Calculated properties

According to DFT-r2SCAN, hafnium rhodium antimonide (Hf$_2$Rh$_5$Sb) (Pbam, No. 55) has a principal EFG component V$_{zz}$ at the Hf site of -7.67 ×10²¹ V/m², an asymmetry parameter η of the Hf EFG tensor of 0.33, a Hf NQCC (absolute value) of 625 MHz, a position of the highest-frequency peak in the hafnium NQR spectrum of 133 MHz, a principal EFG component V$_{zz}$ at the Sb site of 11.1 ×10²¹ V/m² and an asymmetry parameter η of the Sb EFG tensor of 0.37.

At the r²SCAN+rVV10 level, AlPSe$_4$ (I222, No. 23) shows a principal EFG component V$_{zz}$ at the Se site of 44.5 ×10²¹ V/m² and an asymmetry parameter η of the Se EFG tensor of 0.56.

According to DFT-r2SCAN, intermetallic ZrGaSn (Cmcm, No. 63) has a principal EFG component V$_{zz}$ at the Zr site of -2.46 ×10²¹ V/m², an asymmetry parameter η of the Zr EFG tensor of 0.41, a Zr NQCC (absolute value) of 10.5 MHz, a position of the highest-frequency peak in the zirconium NQR spectrum of 3.05 MHz, a principal EFG component V$_{zz}$ at the Ga site of 6.49 ×10²¹ V/m² and an asymmetry parameter η of the Ga EFG tensor of 0.64.

According to DFT-r2SCAN, intermetallic VPt$_6$Zn (P4/mmm, No. 123) has a principal EFG component V$_{zz}$ at the V site of -2.33 ×10²¹ V/m², an asymmetry parameter η of the V EFG tensor of 0.00, a V NQCC (absolute value) of 2.93 MHz, a position of the highest-frequency peak in the vanadium NQR spectrum of 0.629 MHz, a principal EFG component V$_{zz}$ at the Zn site of 0.90 ×10²¹ V/m² and an asymmetry parameter η of the Zn EFG tensor of 0.00.

According to r²SCAN+U, MgCrP$_2$O$_7$ (P2$_1$/c, No. 14) has a principal EFG component V$_{zz}$ at the Mg site of 2.43 ×10²¹ V/m², an asymmetry parameter η of the Mg EFG tensor of 0.27, a Mg NQCC (absolute value) of 11.7 MHz, a position of the highest-frequency peak in the magnesium NQR spectrum of 3.46 MHz, a principal EFG component V$_{zz}$ at the Cr site of -5.64 ×10²¹ V/m² and an asymmetry parameter η of the Cr EFG tensor of 0.49.

According to DFT-r2SCAN, Mg4Ir3Cu (I4/mmm) has a principal EFG component V$_{zz}$ at the Mg site of -0.62 ×10²¹ V/m², an asymmetry parameter η of the Mg EFG tensor of 0.50, a Mg NQCC (absolute value) of 2.96 MHz, a position of the highest-frequency peak in the magnesium NQR spectrum of 0.851 MHz, a principal EFG component V$_{zz}$ at the Cu site of -0.67 ×10²¹ V/m² and an asymmetry parameter η of the Cu EFG tensor of 0.00.

According to r²SCAN+rVV10, Rb2LiBS3 (C2) has a principal EFG component V$_{zz}$ at the Li site of 0.108 ×10²¹ V/m², an asymmetry parameter η of the Li EFG tensor of 0.21, a Li NQCC (absolute value) of 0.104 MHz, a position of the highest-frequency peak in the lithium NQR spectrum of 0.053 MHz, a principal EFG component V$_{zz}$ at the B site of 2.33 ×10²¹ V/m² and an asymmetry parameter η of the B EFG tensor of 0.17.

At the DFT-r2SCAN level, Mg4In5Sn (P4/mmm) shows a principal EFG component V$_{zz}$ at the Sn site of 2.73 ×10²¹ V/m² and an asymmetry parameter η of the Sn EFG tensor of 0.00.

According to r²SCAN+rVV10, Li2Pb3CeSe6 (C2/m) has a principal EFG component V$_{zz}$ at the Li site of -0.015 ×10²¹ V/m², an asymmetry parameter η of the Li EFG tensor of 0.51, a Li NQCC (absolute value) of 0.015 MHz and a position of the highest-frequency peak in the lithium NQR spectrum of 0.008 MHz.

At the r²SCAN+rVV10 level, Y3In2Te6 (C2/m) shows a principal EFG component V$_{zz}$ at the In site of -0.14 ×10²¹ V/m², an asymmetry parameter η of the In EFG tensor of 0.54, an In NQCC (absolute value) of 2.69 MHz and a position of the highest-frequency peak in the indium NQR spectrum of 0.438 MHz.

At the r²SCAN+rVV10 level, Y$_4$PdTeSe$_2$ (P2/m, No. 10) shows a principal EFG component V$_{zz}$ at the Te site of 3.78 ×10²¹ V/m² and an asymmetry parameter η of the Te EFG tensor of 0.07.

At the DFT-r2SCAN level, barium palladium phosphide (BaPd$_5$P$_3$) (Cmcm, No. 63) shows a principal EFG component V$_{zz}$ at the Ba site of 8.01 ×10²¹ V/m², an asymmetry parameter η of the Ba EFG tensor of 0.09, a Ba NQCC (absolute value) of 45.7 MHz and a position of the highest-frequency peak in the barium NQR spectrum of 22.9 MHz.

According to DFT-r2SCAN, SrMgSn(PO4)2 (P-1) has a principal EFG component V$_{zz}$ at the Sr site of 8.61 ×10²¹ V/m², an asymmetry parameter η of the Sr EFG tensor of 0.81, a Sr NQCC (absolute value) of 63.5 MHz, a position of the highest-frequency peak in the strontium NQR spectrum of 10.0 MHz, a principal EFG component V$_{zz}$ at the Mg site of 2.17 ×10²¹ V/m² and an asymmetry parameter η of the Mg EFG tensor of 0.61.

According to DFT-r2SCAN, intermetallic SrPdZn$_2$ (Cmcm, No. 63) has a principal EFG component V$_{zz}$ at the Sr site of 5.35 ×10²¹ V/m², an asymmetry parameter η of the Sr EFG tensor of 0.90, a Sr NQCC (absolute value) of 39.4 MHz, a position of the highest-frequency peak in the strontium NQR spectrum of 6.12 MHz, a principal EFG component V$_{zz}$ at the Pd site of 7.00 ×10²¹ V/m² and an asymmetry parameter η of the Pd EFG tensor of 0.42.

At the DFT-r2SCAN level, CaMn4Sn6 (I-42m) shows a principal EFG component V$_{zz}$ at the Ca site of 1.63 ×10²¹ V/m², an asymmetry parameter η of the Ca EFG tensor of 0.43, a Ca NQCC (absolute value) of 1.61 MHz, a position of the highest-frequency peak in the calcium NQR spectrum of 0.338 MHz, a principal EFG component V$_{zz}$ at the Mn site of -5.11 ×10²¹ V/m² and an asymmetry parameter η of the Mn EFG tensor of 0.94.

According to DFT-r2SCAN, intermetallic ZrTiAl (P6$_3$/mmc, No. 194) has a principal EFG component V$_{zz}$ at the Zr site of 2.14 ×10²¹ V/m², an asymmetry parameter η of the Zr EFG tensor of 0.00, a Zr NQCC (absolute value) of 9.11 MHz, a position of the highest-frequency peak in the zirconium NQR spectrum of 2.73 MHz, a principal EFG component V$_{zz}$ at the Ti site of 3.80 ×10²¹ V/m² and an asymmetry parameter η of the Ti EFG tensor of 0.00.

At the DFT-r2SCAN level, LaPdPt2Al2 (P-3m1) shows a principal EFG component V$_{zz}$ at the La site of -11.6 ×10²¹ V/m², an asymmetry parameter η of the La EFG tensor of 0.00, a La NQCC (absolute value) of 57.9 MHz, a position of the highest-frequency peak in the lanthanum NQR spectrum of 12.4 MHz, a principal EFG component V$_{zz}$ at the Al site of 2.25 ×10²¹ V/m² and an asymmetry parameter η of the Al EFG tensor of 0.00.

According to DFT-r2SCAN, intermetallic CaPt$_2$Sn (P6$_3$/mmc, No. 194) has a principal EFG component V$_{zz}$ at the Ca site of -1.39 ×10²¹ V/m², an asymmetry parameter η of the Ca EFG tensor of 0.00, a Ca NQCC (absolute value) of 1.37 MHz, a position of the highest-frequency peak in the calcium NQR spectrum of 0.294 MHz, a principal EFG component V$_{zz}$ at the Sn site of 16.7 ×10²¹ V/m² and an asymmetry parameter η of the Sn EFG tensor of 0.00.

At the DFT-r2SCAN level, ScTaPd2Sn2 (Pmn21) shows a principal EFG component V$_{zz}$ at the Sc site of 1.13 ×10²¹ V/m², an asymmetry parameter η of the Sc EFG tensor of 0.37, a Sc NQCC (absolute value) of 6.04 MHz, a position of the highest-frequency peak in the scandium NQR spectrum of 1.28 MHz, a principal EFG component V$_{zz}$ at the Ta site of -5.18 ×10²¹ V/m² and an asymmetry parameter η of the Ta EFG tensor of 0.65.

At the DFT-r2SCAN level, intermetallic CePt$_3$Be$_2$ (P6/mmm, No. 191) shows a principal EFG component V$_{zz}$ at the Be site of -0.26 ×10²¹ V/m², an asymmetry parameter η of the Be EFG tensor of 0.00, a Be NQCC (absolute value) of 0.337 MHz and a position of the highest-frequency peak in the beryllium NQR spectrum of 0.168 MHz.

According to DFT-r2SCAN, Ca2ZrTaN4 (P2/m) has a principal EFG component V$_{zz}$ at the Zr site of 2.74 ×10²¹ V/m², an asymmetry parameter η of the Zr EFG tensor of 0.01, a Zr NQCC (absolute value) of 11.7 MHz, a position of the highest-frequency peak in the zirconium NQR spectrum of 3.50 MHz, a principal EFG component V$_{zz}$ at the Ta site of -8.32 ×10²¹ V/m² and an asymmetry parameter η of the Ta EFG tensor of 0.05.

At the DFT-r2SCAN level, scandium zirconium phosphide (Sc$_3$ZrP$_3$) (P2$_1$3, No. 198) shows a principal EFG component V$_{zz}$ at the Zr site of -0.34 ×10²¹ V/m², an asymmetry parameter η of the Zr EFG tensor of 0.00, a Zr NQCC (absolute value) of 1.44 MHz, a position of the highest-frequency peak in the zirconium NQR spectrum of 0.433 MHz, a principal EFG component V$_{zz}$ at the P site of 3.29 ×10²¹ V/m² and an asymmetry parameter η of the P EFG tensor of 0.05.

According to DFT-r2SCAN, rubidium potassium cadmium fluoride (Rb$_2$KCdF$_5$) (Immm, No. 71) has a principal EFG component V$_{zz}$ at the Rb site of -6.33 ×10²¹ V/m², an asymmetry parameter η of the Rb EFG tensor of 0.09, a Rb NQCC (absolute value) of 20.4 MHz, a position of the highest-frequency peak in the rubidium NQR spectrum of 10.2 MHz, a principal EFG component V$_{zz}$ at the K site of 1.45 ×10²¹ V/m² and an asymmetry parameter η of the K EFG tensor of 0.79.

At the DFT-r2SCAN level, intermetallic La$_{11}$Mg$_9$Ni$_4$ (Cmmm, No. 65) shows a principal EFG component V$_{zz}$ at the Ni site of 5.29 ×10²¹ V/m², an asymmetry parameter η of the Ni EFG tensor of 0.84, a Ni NQCC (absolute value) of 20.7 MHz and a position of the highest-frequency peak in the nickel NQR spectrum of 11.5 MHz.